Simulation summary

[the study of a defect in HSE06 (with r²SCAN+rVV10's lattice and size correction)] 2H-tungsten(IV) selenide (P6₃/mmc, hexagonal), Se vacancy defect: defect's acceptor level by HSE06, above the valence-band top = 1.20 eV, distance of the anion vacancy's deepest level from a band edge, by HSE06 = 0.32 eV
[a hydrogen-like model (on r²SCAN's band mass)] AgCu₂AsS₄ (I4̄2m, tetragonal), Cu vacancy defect (remark: a hydrogen-like estimate): defect's acceptor level by HSE06, above the valence-band top = 0.04 eV, defect's deepest level by HSE06, from the nearer band edge = 0.04 eV